| Crystal | Symmetry | Functional | Mean bond length at the Br site for 3-fold coordination [angstrom] | Mean bond length at the Cl site for 3-fold coordination [angstrom] |
|---|---|---|---|---|
| monoclinic H2Pb2Se2BrCl | Cm | r2SCAN+rVV10 | 3.031 | 2.828 |